Computed values

r2SCAN run on hexagonal LiBC (P63/mmc, no. 194) finished: highest polar longitudinal optical phonon frequency = 1277 1/cm
r2SCAN run on orthorhombic Tl2BF8 (C222, no. 21) finished: atomic volume = 14.9 Å3/atom
r2SCAN run on orthorhombic Ir5CrTi6 (Cmmm, no. 65), 193Ir Mössbauer spectrum finished: mean isomer shift δ with respect to metallic iridium = 1.48 mm/s
r2SCAN+U run on ZnMn2O6 (P-31m), at 300 K finished: v_median of heat carriers along the axis of largest κ = 2.8 km s⁻¹, τ_median of heat carriers along the axis of largest κ = 5.6 ps
r2SCAN run on trigonal K2PaP2O8 (P-3, no. 147) finished: on-site magnetic moment m_Pa = 0.82 μ_B
LDA run on monoclinic GaAl3Se6 (Cm, no. 8), (001) in-plane biaxial strain of +3% finished: direction-averaged hole mass mh (harmonic mean) = 0.561 m_e
r2SCAN run on orthorhombic Au2Pd5Zr (Pbam, no. 55) finished: calculated Eg = 0.00 eV
r2SCAN run on cubic RhMoTa2 (Fm-3m, no. 225) finished: ρ(300 K) = 30.0 μΩ-cm
r2SCAN run on MgPdAl (P63/mmc), (0001) surface finished: surface energy per unit area = 1.10 J m-2
r2SCAN+rVV10 run on triclinic C8H10CoN4O6S2 (P-1, no. 2) finished: average self-force constant of Co = 144 N/m, average self-force constant of C = 800 N/m, average self-force constant of O = 451 N/m, average self-force constant of N = 806 N/m, average self-force constant of H = 238 N/m, average self-force constant of S = 219 N/m
r2SCAN run on cubic Ir3Si7 (Im-3m, no. 229), (110) surface, terminated by half a plane of Si, with IrSi beneath finished: Si surface-atom displacement along the outward normal, referenced to the slab center = -0.18 angstrom
r2SCAN+rVV10 run on C11H20N2O (P21) finished: dNN(C–H) = 1.09 angstrom, dNN(C–O) = 1.23 angstrom, dNN(C–N) = 1.38 angstrom
r2SCAN+rVV10 run on tetragonal SnAu4Sr2Sb3 (P-4m2, no. 115) finished: DOS at EF = 0.34 per eV per atom
r2SCAN+rVV10 run on monoclinic RuHCl5 (C2/c, no. 15) finished: formation enthalpy = -0.71 eV atom⁻¹
r2SCAN run on TiFe2Ir (F-43m), neutral Fe vacancy (next to 4 Fe and 4 Ti), 32-atom cell finished: density of states within about 0.4 eV of the Fermi energy = 0.427 states/eV per atom, spin polarization near the Fermi level = -8.20 %, cell spin magnetic moment = 37.96 μ_B, largest local spin magnetic moment μ_spin = 3.094 μ_B
r2SCAN run on tetragonal InCu2Co (P4/mmm, no. 123) (remark: doubtful: the run may have ended in a false, metastable or unconverged electronic or spin state) finished: atomic volume = 13.2 Å3/atom
HISS run on tetragonal Ta2HfN (P4/nmm, no. 129), point defect Sn_Hf, 1 out of 8 finished: density of states within about 0.4 eV of the Fermi energy = 0.460 states/eV per atom
r2SCAN+rVV10 and r2SCAN run on monoclinic CdAg2SiTe3Se (Cm, no. 8) finished: Fröhlich α (electrons) = 0.234, electron polaron binding energy = 4.5 meV, electron polaron effective mass = 0.11 m_e, ⟨ħω_LO⟩ = 19 meV
r2SCAN run on tetragonal Cr3P (I-4, no. 82) finished: logarithmic volume derivative of the magnetic moment = 1.70, B = 108 GPa
r2SCAN run on monoclinic PtMg11Sr (C2/m, no. 12) finished: Sr 4d contribution to N(EF) in states per eV per Sr atom = 1.56, Pt 5d contribution to N(EF) in states per eV per Pt atom = 0.24
HSE06 run on a-O62.5Al25Si12.5, point defect Ga_Al (remark: this method missed its lab check; a learned potential made the glass; HSE06 spreads holes too much in silica) finished: σ of the vertical level E − EV over sites, q = -1 → 0 = 0.23 eV, σ of the vertical level E − EV over sites, q = -2 → -1 = 0.61 eV
r2SCAN run on tetragonal Ir4Sr2GeAs3 (P-4m2, no. 115) finished: principal EFG component Vzz at the Sr site = 1.27 ×10²¹ V/m², Sr-site field-gradient asymmetry parameter = 0.98, abs(CQ) for Sr = 9.37 MHz, highest-frequency Sr NQR line = 1.43 MHz, principal EFG component Vzz at the Ge site = -8.27 ×10²¹ V/m², Ge-site field-gradient asymmetry parameter = 0.00
r2SCAN run on Ti2TaAl (Cmcm) finished: calculated Eg = 0.00 eV
r2SCAN + SOC run on Mn5Ir (Amm2) finished: Ir orbital moment for magnetization along the c axis = -0.009 μ_B
r2SCAN with HSE06 band edges run on triclinic FeSi4As4 (P1, no. 1), point defect Sn_As, position 1a, x/a = 0.33, y/b = 0.23, z/c = 0.77 finished: zero-phonon transition energy for hole capture by the q = -1 defect = 0.95 eV, Franck–Condon shift for hole capture at charge -1 = 0.12 eV, mean energy of the phonons coupled to hole capture by a centre of charge -1 = 34 meV, lower limit of the Huang-Rhys parameter for hole capture at q = -1 = 3.6, peak emission energy Eem for hole capture at charge -1 (if radiative) = 0.83 eV
r2SCAN run on Ba2In4Ga3Al (P-4m2) finished: Ba 5d contribution to N(EF) in states per eV per Ba atom = 0.18, In 5s contribution to N(EF) in states per eV per In atom = 0.048, In 5p contribution to N(EF) in states per eV per In atom = 0.18, Ga 4s contribution to N(EF) in states per eV per Ga atom = 0.033, Ga 4p contribution to N(EF) in states per eV per Ga atom = 0.21, Al 3p contribution to N(EF) in states per eV per Al atom = 0.17
r2SCAN run on tetragonal CoGe2 (I4/mcm, no. 140) finished: formation enthalpy = 0.03 eV atom⁻¹
r2SCAN shifted to the HSE06 gap run on monoclinic InKP2S7 (C2, no. 5) finished: refractive index at 589 nm normal to the ab plane = 2.23, refractive index at 589 nm for light polarized along b = 2.31, refractive index n along [100] at λ = 589 nm = 2.34
r2SCAN+U run on tetragonal ReFeAcSrO6 (P4/mmm, no. 123) finished: formation enthalpy = -2.59 eV atom⁻¹
r2SCAN+rVV10 run on P3121 GaAsO4 (01-12)/P2/c ScTaO4 (010) finished: work of separation = 1.39 J m-2, shortest distance across the interface = 1.95 angstrom, potential step due to the interface dipole = 1.25 eV
PBEsol run on CaAg2La (Fm-3m) finished: λe-ph = 0.402, 300 K electron mean free path = 6.047 nm
r2SCAN run on amorphous SiO2/HfO2 with a mixed-oxide dipole layer (50% Nd, 50% P) (remark: a learned potential made the glass) finished: threshold-voltage change (ΔVTH) = -0.519 V, extra thickness = 3.25 angstrom, ΔE per cation vs. crystalline oxide = -0.881 eV